Computed values

Boltzmann equation in PET-MAD, on a structure that the potential relaxed and DFT didn't predicts that Sb2Te3 in Pnma (temperature: 300) has a relative weight of the Wigner coherence term in κ_lat at room temperature (BTE with an ML interatomic potential) of 15.00 %, a τ_4ph⁻¹/τ_tot⁻¹ for heat-carrying phonons at room temperature (machine-learned potential, Boltzmann equation) of 8.4 %, a MLIP-BTE mean free path Λ50 at 50% thermal conductivity accumulation at room temperature of 17.5 nm, a 300 K lattice thermal conductivity (LTC) along a from the Peierls–Boltzmann equation using a machine-learned potential of 0.68 W/mK, a BTE-calculated LTC along the b axis at room temperature using a machine-learning force field (MLFF) of 1.62 W/mK and a c-axis phonon thermal conductivity κph at room temperature (Boltzmann transport equation, MLFF) of 0.29 W/mK. As measured, Sb2Te3 (R-3m) has a thermal conductivity of 4 W/(m K) (in the basal plane, bulk, approximate) and a thermal conductivity of 1.6 W/(m K) (single crystal, 2.1e+20 carriers per cm³, along c, 300 K, p-type). r2SCAN with spin–orbit coupling predicts that conduction-band electrons in NiMgYbH4 in P213 (remark: The undoped crystal's own electrons and holes change the coefficient by 10 μV/K or more up to 10¹⁸ per cm³ at 300 K, up to 10²⁰ at 600 K and up to 10²¹ at 900 K, and the second set's often at heavier doping and lower temperature too. Those values hang on the gap, and on giving electrons and holes the same relaxation time. r2SCAN usually makes a gap too narrow. HSE06 gives these bands a gap of 1.86 eV) has a peak thermoelectric power factor per relaxation time at room temperature of 31 ×10¹⁰ W/(m K² s), a peak thermoelectric power factor per relaxation time at 600 K of 45 ×10¹⁰ W/(m K² s) and a peak thermoelectric power factor per relaxation time at 900 K of 50 ×10¹⁰ W/(m K² s). r2SCAN, averaged at 300 K, over all directions predicts that NH4LiSeO4 in Pna21 has an average hole effective mass of 11.73 m₀. r2SCAN shifted to the HSE06 gap with spin–orbit coupling predicts that KCdAu3C6N6 in P312 has a theoretical onset–gap separation (E_onset − E_gap) of 0.00 eV, a lowest photon energy with direct absorption coefficient α_dir ≥ 10 μm⁻¹ of 3.04 eV, a direct contribution to the absorption coefficient at 589 nm of 0.00 per μm and a η_max of an ideal 0.5 μm thick solar cell (direct transitions only) of 8.9 %. HSE06 with spin–orbit coupling predicts that holes in clinopyroxene MgGeO3 in C2/c has a thermopower at 600 K for a doping level of 1e+18 cm⁻³ of 748 uV/K, a thermopower at 600 K for a doping level of 1e+19 cm⁻³ of 549 uV/K, a thermopower at 600 K for a doping level of 1e+20 cm⁻³ of 353 uV/K and a thermopower at 600 K for a doping level of 1e+21 cm⁻³ of 168 uV/K. HSE06 hybrid DFT predicts that FePt2Ni in P4/mmm (+1.5% biaxial strain in the (001) plane, other dimensions held) has a theoretical band gap Eg of 0.00 eV. r2SCAN meta-GGA predicts that CdGeO3 ilmenite in R-3 has an average second-order on-site IFC of Cd atoms of 151 N/m, an average second-order on-site IFC of Ge atoms of 403 N/m and an average second-order on-site IFC of O atoms of 235 N/m. HSE06 hybrid DFT gives the Sc-Ti pair (Sc_Hf–Ti_Hf) in ZrHfO4 in Pc (ordered alloy) a total magnetisation (charge state 0) of 1 Bohr magnetons, a total magnetisation (charge state -1) of 0 Bohr magnetons, a total magnetisation (charge state -2) of 1 Bohr magnetons and a total magnetisation (charge state -3) of 2 Bohr magnetons. r2SCAN with spin–orbit coupling gives AcBeH5 in R-3c a spin-orbit-induced spin splitting in the valence band of 0.00 meV, a linear-in-k valence-band spin-splitting parameter of 0.00 eV Å, a conduction-electron spin splitting of 0.00 meV and a CB spin-splitting coefficient α of 0.00 eV Å. r2SCAN meta-GGA predicts that a (110) slab of ScY2Mg in P4/mmm (film 9.9 angstroms in thickness) has a surface formation energy of 1.02 J m⁻². r2SCAN meta-GGA gives Sc3Zr8 in C2/m a scandium 3d density of states at the Fermi energy per eV per scandium atom of 1.10 and a zirconium 4d density of states at the Fermi energy per eV per zirconium atom of 1.34. TM gives V10Fe in C2/m a cell volume per atom of 12.9 Å3/atom. DFT (PBEsol) gives Cu2Al2Rh in P4/n (m/n superlattice, m = 2, n = 2) a heat of formation of -0.41 eV/atom. r2SCAN meta-GGA predicts that IrNbSi in Pnma has a maximum ρλ over the transport axes of 59.9 ×10⁻¹⁶ Ω m². r2SCAN shifted to the HSE06 gap predicts that V2MgSe4 in C2/m has a theoretical onset–gap separation (E_onset − E_gap) of 0.08 eV, a lowest photon energy with direct absorption coefficient α_dir ≥ 10 μm⁻¹ of 1.63 eV, a direct contribution to the absorption coefficient at 589 nm of 25 per μm and a η_max of an ideal 0.5 μm thick solar cell (direct transitions only) of 30.1 %. r2SCAN meta-GGA gives Pt9MnSc2 in P4/mmm a shear modulus of elasticity of 94.3 GPa, a modulus of elasticity in tension of 248 GPa, a negative ratio of transverse to axial strain of 0.31, a ρ of 17 g/cc, a bulk modulus of elasticity of 220 GPa and a universal anisotropy factor AU of 0.30. HSE06 with spin–orbit coupling gives conduction-band electrons in Al5Sb3Te3 in Pmm2 a peak relaxation-time-normalized power factor at room temperature with S at least 100 μV K⁻¹ in absolute value of 14 ×10¹⁰ W/(m K² s). r2SCAN meta-GGA gives Ag3Pd2Mg4 in P-3m1 an Im ε_inter at ħω = 3 eV of 8.0 and an Im ε_inter at ħω = 5 eV of 3.4. RPA@r2SCAN gives RuTi4 in R-3m a heat of formation of -0.31 eV/atom. r2SCAN meta-GGA gives the (133) surface of Sr2Rh5B4 in Fmmm an electron work function of 3.44 eV. r2SCAN meta-GGA predicts that Sn2Ge6SeS3Te4 in Pm (remark: doubtful: it includes the strain energy of another functional's geometry) has a heat of formation of -0.12 eV/atom. r2SCAN with HSE06 band edges predicts that a Eu-for-Hg substitution (Eu_Hg) in BeHgSe2 in I-42d (at the defect's most favorable μ limit) has a formation energy ΔEf with the Fermi level at the center of the bandgap of 1.15 eV. r2SCAN meta-GGA gives Cd3MgS2Se2 in R3m a frequency of the lowest Γ-point optical mode (negative values denote imaginary frequencies) of 51.51 1/cm. HSE06+D3 gives Pt2SnO6 in C2/m ([001]–[010] shear strain: +4.5%) a theoretical band gap Eg of 3.28 eV.